{"formula": "CH3NH3AsO2·H2O", "sg": "P21", "case": "(001) surface, ending in H (out of 3 H) over O, from the bulk band edges", "xc": "r²SCAN+rVV10", "E_vac − E_CBM [eV]": 1.2}
{"formula": "diaboleite (Cl2CuH4O4Pb2)", "case": "(102) slab, terminated by Pb over 2 O, from the bulk band edges", "xc": "r²SCAN+rVV10", "E_vac − E_CBM [eV]": 3.7}
{"formula": "(001)-oriented O8P2SrV surface", "sg": "C2/m", "case": "terminated by half a plane of Sr over O, from the bulk band edges", "xc": "DFT-HSE06", "E_vac − E_CBM [eV]": 2.3}
{"formula": "(010)-oriented Ge3Se3SnTe surface", "sg": "Cm", "case": "10.1 Å film", "xc": "rSCAN", "E_vac − E_CBM [eV]": 4.1}